DFT results

We ran r2SCAN meta-GGA on InAgBa₄ (C2/c) and found that its magnetization M is 0.01 μ_B/atom.